Calculated properties

We ran r2SCAN meta-GGA on Mg4NiAg2 (space group R-3m) and found that its N(E$_F$) is 0.38 per eV per atom. When fluorite-type Ga$_2$Pt (space group Fm$\bar{3}$m) is calculated with r2SCAN meta-GGA, the N(E$_F$) is 0.36 per eV per atom. When In$_6$LaSr (space group P4/mmm) is calculated with r2SCAN meta-GGA, the N(E$_F$) is 0.56 per eV per atom. We ran r2SCAN meta-GGA on Sn$_6$GaIn$_8$ (space group R$\bar{3}$) and found that its N(E$_F$) is 0.40 per eV per atom. We ran r2SCAN meta-GGA on Ti2MnAl3 (space group P63/mmc) and found that its N(E$_F$) is 0.42 per eV per atom. We ran r2SCAN meta-GGA on Sc4Ni3 (space group C2/m) and found that its N(E$_F$) is 0.63 per eV per atom. When RhLuSr$_2$O$_6$ (space group P2$_1$/c) is calculated with r2SCAN meta-GGA, the N(E$_F$) is 0.36 per eV per atom. When Zn$_4$Ni$_5$ (space group I4/mmm) is calculated with r2SCAN meta-GGA, the N(E$_F$) is 0.56 per eV per atom.